ThB₄ (space group P4/mbm), element: Th | r2SCAN, harmonic, at constant volume | harmonic phonon specific heat C_ph at 298 K using the r2SCAN functional 75.5 J/(mol K)